Calculated properties

Calculations on CrTiVTe4 (Cm) (wavelength: 633, thickness: 10) with r²SCAN yield a minimum plasma energy over polarizations of 0.86 eV, a principal plasma energy ratio ħω_p,mid/ħω_p,max of 0.77, a reflectance R at λ = 633 nm of 36 %, a quasi-static Q_LSPR (−ε_1/ε_2) at 633 nm of 0.00, a L* value of 67 and a red–green coordinate a* of -1.
Calculations on KSrCu2Te4 (I4mm) with r2SCAN+rVV10 yield a minimum plasma energy over polarizations of 0.13 eV, a principal plasma energy ratio ħω_p,mid/ħω_p,max of 1, a fraction of incident solar radiation absorbed by a flat surface of 49 %, a T_vis (daylight, 10 nm thick film) of 87 %, a quasi-static Q_LSPR (−ε_1/ε_2) at 633 nm of 0.00 and a reflectance R at λ = 633 nm of 47 %.